{"compound": "KCN", "space_group": "Pmmn", "method": "optB86b-vdW", "remark": "in the model cell's axes, which needn't be the real crystal's", "second-order elastic constant C11 [GPa]": 28.6, "second-order elastic constant C12 [GPa]": 3.0, "second-order elastic constant C13 [GPa]": 22.1, "second-order elastic constant C33 [GPa]": 42.6, "second-order elastic constant C44 [GPa]": 2.7, "second-order elastic constant C66 [GPa]": 3.9}
{"compound": "Ga₃Al₂O₆(AsO₄)", "space_group": "R3̄", "method": "r2SCAN+rVV10", "density [g/cc]": 5.18, "decomposition energy ΔE_d (compound minus competing phases) [meV/atom]": 79, "cohesive energy of the solid [eV per atom]": 5.30}
{"compound": "CsTmS₂", "space_group": "R3̄m", "system": "Cs-on-Tm antisite", "method": "r2SCAN+rVV10 with HSE06 band edges", "remark": "further charges may be stable", "number of unpaired electrons outside 4f shells in charge state -1": 1, "number of unpaired electrons outside 4f shells in charge state -2": 0.00}
{"compound": "BiGeF₅", "space_group": "P1", "method": "hybrid DFT (HSE06)", "electronic part of the relative permittivity (ε_el)": 2.83, "index of refraction": 1.68, "optical anisotropy Δn": 0.038, "normal-incidence reflectivity from ε_∞": 0.065, "high-frequency polarizability α_∞ [Å³ per formula unit]": 10.2}